Simulation summary

compound, space group, method, average interband ε₂ between 800 and 2500 nm
LaNb2Ga4, "I4/mmm, No. 139", r²SCAN, 30
Y3Ir2Sn3, "Cmcm, No. 63", r²SCAN, 27